Compound & Space group & Theory & Mass density [g cm⁻³] & Energy above the convex hull of competing phases [meV atom⁻¹] & Cohesive energy (E$_{coh}$) [eV/atom] & Electronic DOS g(E$_F$) [per eV per atom] \\
\hline
GaInAu$_2$S$_4$ & I-4 & r²SCAN & 6.48 & 126 & 3.40 & 0.00 \\